Calculated properties

We ran r²SCAN on rhombohedral NpNa6O6 (space group R-3, No. 148) and found that its electron density-of-states effective mass is 9.4 m₀, its effective density of states for electrons at T = 300 K is 7.2e+20 per cm³, its ΔE to next CB (same spin) is 0.00 eV, its E_CBM(opposite spin) − E_CBM is 0.13 eV, its hole density-of-states effective mass is 32 m₀ and its effective density of states in the valence band at 300 K is 4.5e+21 per cm³.
We ran r2SCAN+U on pseudobrookite-type Ti2CoO5 and found that its electron density-of-states effective mass is 6.6 m₀, its effective density of states for electrons at T = 300 K is 4.2e+20 per cm³, its ΔE to next CB (same spin) is 0.00 eV, its effective hole mass is 2.7 m₀, its hole density-of-states effective mass is 3.6 m₀ and its effective density of states in the valence band at 300 K is 1.7e+20 per cm³.
When monoclinic YSbO2S (space group P21/m, No. 11) is calculated with r²SCAN, the electron density-of-states effective mass is 1.6 m₀, the effective density of states for electrons at T = 300 K is 5.1e+19 per cm³, the energy offset of the second conduction band from the first is 0.27 eV, the effective hole mass is 0.94 m₀, the hole density-of-states effective mass is 1.7 m₀ and the effective density of states in the valence band at 300 K is 5.4e+19 per cm³.
When TiPN3 (space group P-1) is calculated with r²SCAN, the electron density-of-states effective mass is 1.5 m₀, the effective density of states for electrons at T = 300 K is 4.5e+19 per cm³, the energy offset of the second conduction band from the first is 0.27 eV, the effective hole mass is 1.3 m₀, the hole density-of-states effective mass is 4.2 m₀ and the effective density of states in the valence band at 300 K is 2.2e+20 per cm³.
When rhombohedral Bi2HgK2Cs2 (space group R-3m, No. 166) is calculated with r2SCAN+rVV10, the electron density-of-states effective mass is 0.24 m₀, the effective density of states for electrons at T = 300 K is 3e+18 per cm³, the energy offset of the second conduction band from the first is 1.16 eV, the effective hole mass is 1.6 m₀, the hole density-of-states effective mass is 3.5 m₀ and the effective density of states in the valence band at 300 K is 1.7e+20 per cm³.
We ran r²SCAN on monoclinic Sc2TmNa3Se6 (space group C2/m, No. 12) and found that its electron density-of-states effective mass is 1.7 m₀, its effective density of states for electrons at T = 300 K is 5.4e+19 per cm³, its energy offset of the second conduction band from the first is 0.19 eV, its effective hole mass is 0.64 m₀, its hole density-of-states effective mass is 1.4 m₀ and its effective density of states in the valence band at 300 K is 4.1e+19 per cm³.
When tetragonal Mg2K2AsP (space group P4mm, No. 99) is calculated with r2SCAN+rVV10, the electron density-of-states effective mass is 0.21 m₀, the effective density of states for electrons at T = 300 K is 2.4e+18 per cm³, the energy offset of the second conduction band from the first is 0.33 eV, the effective hole mass is 0.86 m₀, the hole density-of-states effective mass is 3.1 m₀ and the effective density of states in the valence band at 300 K is 1.4e+20 per cm³.
When BaSnN2 (space group I-42d) is calculated with r²SCAN, the electron density-of-states effective mass is 0.33 m₀, the effective density of states for electrons at T = 300 K is 4.7e+18 per cm³, the energy offset of the second conduction band from the first is 1.37 eV, the effective hole mass is 1.6 m₀, the hole density-of-states effective mass is 4.0 m₀ and the effective density of states in the valence band at 300 K is 2e+20 per cm³.
When LiTl3Te2Se6 (space group C2/m) is calculated with r2SCAN+rVV10, the electron density-of-states effective mass is 0.21 m₀, the effective density of states for electrons at T = 300 K is 2.3e+18 per cm³, the energy offset of the second conduction band from the first is 0.50 eV, the effective hole mass is 0.21 m₀, the hole density-of-states effective mass is 0.27 m₀ and the effective density of states in the valence band at 300 K is 3.5e+18 per cm³.
When GdLuCu2O2Te2 (space group P4mm) is calculated with r²SCAN, the electron density-of-states effective mass is 3.2 m₀, the effective density of states for electrons at T = 300 K is 1.5e+20 per cm³, the ΔE to next CB (same spin) is 0.02 eV, the effective hole mass is 0.51 m₀, the hole density-of-states effective mass is 3.5 m₀ and the effective density of states in the valence band at 300 K is 1.6e+20 per cm³.
When alpha-Ni2P2O7 is calculated with r2SCAN+U, the electron density-of-states effective mass is 12 m₀, the effective density of states for electrons at T = 300 K is 1e+21 per cm³, the ΔE to next CB (same spin) is 0.00 eV, the E_CBM(opposite spin) − E_CBM is 0.05 eV, the effective hole mass is 7.9 m₀ and the hole density-of-states effective mass is 5.5 m₀.
When orthorhombic Tl4I3F (space group Immm, No. 71) is calculated with r2SCAN+rVV10, the electron density-of-states effective mass is 0.28 m₀, the effective density of states for electrons at T = 300 K is 3.8e+18 per cm³, the energy offset of the second conduction band from the first is 0.69 eV, the effective hole mass is 0.48 m₀, the hole density-of-states effective mass is 0.52 m₀ and the effective density of states in the valence band at 300 K is 9.4e+18 per cm³.
We ran r2SCAN+U on monoclinic MnCaLiF6 (space group C2/c, No. 15) and found that its electron density-of-states effective mass is 13 m₀, its effective density of states for electrons at T = 300 K is 1.2e+21 per cm³, its ΔE to next CB (same spin) is 0.00 eV, its E_CBM(opposite spin) − E_CBM is 2.17 eV, its effective hole mass is 15 m₀ and its hole density-of-states effective mass is 6.9 m₀.
We ran r2SCAN+rVV10 on Rb2Ra2O3 (space group C2/m) and found that its electron density-of-states effective mass is 0.42 m₀, its effective density of states for electrons at T = 300 K is 6.7e+18 per cm³, its energy offset of the second conduction band from the first is 2.53 eV, its effective hole mass is 2.4 m₀, its hole density-of-states effective mass is 6.3 m₀ and its effective density of states in the valence band at 300 K is 3.9e+20 per cm³.
We ran r2SCAN+rVV10 on triclinic C19H14FNO2 (space group P-1, No. 2) and found that its electron density-of-states effective mass is 9.9 m₀, its effective density of states for electrons at T = 300 K is 7.9e+20 per cm³, its energy offset of the second conduction band from the first is 0.00 eV, its effective hole mass is 9.5 m₀, its hole density-of-states effective mass is 8.5 m₀ and its effective density of states in the valence band at 300 K is 6.3e+20 per cm³.
We ran r2SCAN+U on monoclinic TaFeLi4O6 (space group C2, No. 5) and found that its electron density-of-states effective mass is 20 m₀, its effective density of states for electrons at T = 300 K is 2.2e+21 per cm³, its ΔE to next CB (same spin) is 0.01 eV, its effective hole mass is 4.6 m₀, its hole density-of-states effective mass is 6.5 m₀ and its effective density of states in the valence band at 300 K is 4.1e+20 per cm³.
When orthorhombic Pt3Cs2Po4 (space group Fmmm, No. 69) is calculated with r2SCAN+rVV10, the electron density-of-states effective mass is 1.1 m₀, the effective density of states for electrons at T = 300 K is 2.9e+19 per cm³, the energy offset of the second conduction band from the first is 0.43 eV, the effective hole mass is 0.64 m₀, the hole density-of-states effective mass is 1.2 m₀ and the effective density of states in the valence band at 300 K is 3.3e+19 per cm³.
When triclinic C11H11F3N2O4S (space group P-1, No. 2) is calculated with r2SCAN+rVV10, the electron density-of-states effective mass is 12 m₀, the effective density of states for electrons at T = 300 K is 1e+21 per cm³, the energy offset of the second conduction band from the first is 0.06 eV, the effective hole mass is 3.1 m₀, the hole density-of-states effective mass is 6.0 m₀ and the effective density of states in the valence band at 300 K is 3.7e+20 per cm³.
When Cs3Tl3CrBr8 (space group C2/m) is calculated with r2SCAN+U+rVV10, the electron density-of-states effective mass is 3.9 m₀, the effective density of states for electrons at T = 300 K is 2e+20 per cm³, the ΔE to next CB (same spin) is 1.13 eV, the E_CBM(opposite spin) − E_CBM is 1.14 eV, the effective hole mass is 15 m₀ and the hole density-of-states effective mass is 6.4 m₀.
We ran r²SCAN on K2NbSi6O15 (space group P-1) and found that its electron density-of-states effective mass is 11 m₀, its effective density of states for electrons at T = 300 K is 9e+20 per cm³, its ΔE to next CB (same spin) is 0.04 eV, its E_CBM(opposite spin) − E_CBM is 0.48 eV, its effective hole mass is 24 m₀ and its hole density-of-states effective mass is 10 m₀.
When monoclinic RhSr5Cl5 (space group C2/m, No. 12) is calculated with r2SCAN+rVV10, the electron density-of-states effective mass is 2.4 m₀, the effective density of states for electrons at T = 300 K is 9.3e+19 per cm³, the ΔE to next CB (same spin) is 0.14 eV, the effective hole mass is 0.95 m₀, the hole density-of-states effective mass is 1.4 m₀ and the effective density of states in the valence band at 300 K is 4.4e+19 per cm³.
When rhombohedral Zr3CdK2S8 (space group R3m, No. 160) is calculated with r2SCAN+rVV10, the electron density-of-states effective mass is 2.2 m₀, the effective density of states for electrons at T = 300 K is 8.1e+19 per cm³, the energy offset of the second conduction band from the first is 0.00 eV, the effective hole mass is 0.95 m₀, the hole density-of-states effective mass is 3.1 m₀ and the effective density of states in the valence band at 300 K is 1.3e+20 per cm³.
When orthorhombic ReF6 is calculated with r2SCAN+rVV10, the electron density-of-states effective mass is 9.7 m₀, the effective density of states for electrons at T = 300 K is 7.6e+20 per cm³, the ΔE to next CB (same spin) is 0.00 eV, the E_CBM(opposite spin) − E_CBM is 0.37 eV, the effective hole mass is 24 m₀ and the hole density-of-states effective mass is 12 m₀.
When monoclinic AlRb3O3 (space group C2/m, No. 12) is calculated with r²SCAN, the electron density-of-states effective mass is 0.40 m₀, the effective density of states for electrons at T = 300 K is 6.4e+18 per cm³, the energy offset of the second conduction band from the first is 1.92 eV, the effective hole mass is 11 m₀, the hole density-of-states effective mass is 8.4 m₀ and the effective density of states in the valence band at 300 K is 6.1e+20 per cm³.